Calculated properties

P-43m Cu3TaSe4 (100) on Fd-3m Si (110), coincidence cell 4 | r²SCAN+rVV10 with HSE06 band edges | barrier height for holes going from Cu3TaSe4 to Si: -0.915 eV | barrier height for electrons going from Si to Cu3TaSe4: 0.364 eV